When Ni6 Sn1 Sr2 (#12) (-0.5% uniaxial strain along [100]) is calculated with r²SCAN, the longest Ni bond length in the first coordination shell is 2.994 Å and the mean transverse strain ε_trans is 0.154 %.